Simulation summary

## Ir2Mg3Sr (P6/mmm)
DFT-r2SCAN results
mean atoms-in-molecules (AIM) basin volume for Sr: 19.5 Å3
mean atoms-in-molecules (AIM) basin volume for Mg: 7.6 Å3
mean atoms-in-molecules (AIM) basin volume for Ir: 41.1 Å3

## CuMg2Sr2 (C2/c)
DFT-r2SCAN results
mean atoms-in-molecules (AIM) basin volume for Sr: 25.0 Å3
mean atoms-in-molecules (AIM) basin volume for Mg: 27.4 Å3
mean atoms-in-molecules (AIM) basin volume for Cu: 47.7 Å3

## Fe2IrPd (P4/mmm)
DFT-r2SCAN results
mean atoms-in-molecules (AIM) basin volume for Fe: 10.2 Å3
mean atoms-in-molecules (AIM) basin volume for Ir: 17.3 Å3
mean atoms-in-molecules (AIM) basin volume for Pd: 16.6 Å3

## MnSe4Yb2 (Fd-3m)
r²SCAN+rVV10 results
mean atoms-in-molecules (AIM) basin volume for Yb: 15.2 Å3
mean atoms-in-molecules (AIM) basin volume for Mn: 15.4 Å3
mean atoms-in-molecules (AIM) basin volume for Se: 34.8 Å3

## CeIrIn5 (P4/mmm)
DFT-r2SCAN results
mean atoms-in-molecules (AIM) basin volume for Ce: 21.9 Å3
mean atoms-in-molecules (AIM) basin volume for Ir: 25.0 Å3
mean atoms-in-molecules (AIM) basin volume for In: 23.7 Å3

## C10H8BrNO2 (P-1)
r²SCAN+rVV10 results
mean atoms-in-molecules (AIM) basin volume for C: 9.7 Å3
mean atoms-in-molecules (AIM) basin volume for H: 5.6 Å3
mean atoms-in-molecules (AIM) basin volume for O: 17.7 Å3
mean atoms-in-molecules (AIM) basin volume for N: 13.5 Å3
mean atoms-in-molecules (AIM) basin volume for Br: 35.8 Å3

## Ga2La6N (C2/m)
DFT-r2SCAN results
mean atoms-in-molecules (AIM) basin volume for La: 27.4 Å3
mean atoms-in-molecules (AIM) basin volume for Ga: 38.3 Å3
mean atoms-in-molecules (AIM) basin volume for N: 13.5 Å3

## BiNaPb (Cmc2_1)
r²SCAN+rVV10 results
mean atoms-in-molecules (AIM) basin volume for Na: 11.1 Å3
mean atoms-in-molecules (AIM) basin volume for Pb: 38.2 Å3
mean atoms-in-molecules (AIM) basin volume for Bi: 45.6 Å3

## Al7Cu5Sr (Imm2)
DFT-r2SCAN results
mean atoms-in-molecules (AIM) basin volume for Sr: 16.7 Å3
mean atoms-in-molecules (AIM) basin volume for Cu: 17.5 Å3
mean atoms-in-molecules (AIM) basin volume for Al: 13.2 Å3

## Ho6Mn23 (Fm-3m)
DFT-r2SCAN results
mean atoms-in-molecules (AIM) basin volume for Ho: 19.5 Å3
mean atoms-in-molecules (AIM) basin volume for Mn: 17.0 Å3

## Y2ZnGa5 (I4mm)
DFT-r2SCAN results
mean atoms-in-molecules (AIM) basin volume for Y: 15.3 Å3
mean atoms-in-molecules (AIM) basin volume for Zn: 18.5 Å3
mean atoms-in-molecules (AIM) basin volume for Ga: 20.5 Å3

## Sn (Fm-3m)
DFT-r2SCAN results
mean atoms-in-molecules (AIM) basin volume for Sn: 27.3 Å3

## AlC2V4 (Cmcm)
DFT-r2SCAN results
mean atoms-in-molecules (AIM) basin volume for V: 10.4 Å3
mean atoms-in-molecules (AIM) basin volume for Al: 15.0 Å3
mean atoms-in-molecules (AIM) basin volume for C: 11.2 Å3

## C8H16N2O8S2 (P-1)
r²SCAN+rVV10 results
mean atoms-in-molecules (AIM) basin volume for C: 6.1 Å3
mean atoms-in-molecules (AIM) basin volume for H: 3.9 Å3
mean atoms-in-molecules (AIM) basin volume for O: 15.6 Å3
mean atoms-in-molecules (AIM) basin volume for N: 11.6 Å3
mean atoms-in-molecules (AIM) basin volume for S: 27.9 Å3

## GaIn2Mg4 (Cmcm)
DFT-r2SCAN results
mean atoms-in-molecules (AIM) basin volume for Mg: 8.5 Å3
mean atoms-in-molecules (AIM) basin volume for In: 40.7 Å3
mean atoms-in-molecules (AIM) basin volume for Ga: 42.6 Å3

## AlSi3Zr2 (Amm2)
DFT-r2SCAN results
mean atoms-in-molecules (AIM) basin volume for Zr: 14.3 Å3
mean atoms-in-molecules (AIM) basin volume for Al: 12.2 Å3
mean atoms-in-molecules (AIM) basin volume for Si: 20.6 Å3

## Ce4O10Pa (I4/mmm)
DFT-r2SCAN results
mean atoms-in-molecules (AIM) basin volume for Ce: 15.3 Å3
mean atoms-in-molecules (AIM) basin volume for Pa: 15.2 Å3
mean atoms-in-molecules (AIM) basin volume for O: 12.6 Å3

## KZrF5·H2O (P2_1/c)
DFT-r2SCAN results
mean atoms-in-molecules (AIM) basin volume for K: 19.2 Å3
mean atoms-in-molecules (AIM) basin volume for Zr: 9.4 Å3
mean atoms-in-molecules (AIM) basin volume for O: 17.0 Å3
mean atoms-in-molecules (AIM) basin volume for H: 1.8 Å3
mean atoms-in-molecules (AIM) basin volume for F: 14.7 Å3

## Ru2TaZn (P4/mmm)
DFT-r2SCAN results
mean atoms-in-molecules (AIM) basin volume for Ta: 12.6 Å3
mean atoms-in-molecules (AIM) basin volume for Ru: 17.0 Å3
mean atoms-in-molecules (AIM) basin volume for Zn: 11.1 Å3

## MgMnRh2 (P4/mmm)
DFT-r2SCAN results
mean atoms-in-molecules (AIM) basin volume for Mg: 5.1 Å3
mean atoms-in-molecules (AIM) basin volume for Mn: 10.5 Å3
mean atoms-in-molecules (AIM) basin volume for Rh: 20.8 Å3

## CaGa12Pt6 (R-3m)
DFT-r2SCAN results
mean atoms-in-molecules (AIM) basin volume for Ca: 15.7 Å3
mean atoms-in-molecules (AIM) basin volume for Pt: 22.2 Å3
mean atoms-in-molecules (AIM) basin volume for Ga: 14.6 Å3

## Mn2CrO4 (C2/c)
r²SCAN+U results
mean atoms-in-molecules (AIM) basin volume for Mn: 9.9 Å3
mean atoms-in-molecules (AIM) basin volume for Cr: 7.8 Å3
mean atoms-in-molecules (AIM) basin volume for O: 12.3 Å3

## Cu2TaS4 (P-42m)
r²SCAN+rVV10 results
mean atoms-in-molecules (AIM) basin volume for Cu: 13.4 Å3
mean atoms-in-molecules (AIM) basin volume for Ta: 13.7 Å3
mean atoms-in-molecules (AIM) basin volume for S: 27.2 Å3

## Na5Ho4Si4O16F (I-4)
DFT-r2SCAN results
mean atoms-in-molecules (AIM) basin volume for Na: 8.4 Å3
mean atoms-in-molecules (AIM) basin volume for Ho: 12.4 Å3
mean atoms-in-molecules (AIM) basin volume for Si: 2.7 Å3
mean atoms-in-molecules (AIM) basin volume for O: 15.1 Å3
mean atoms-in-molecules (AIM) basin volume for F: 11.4 Å3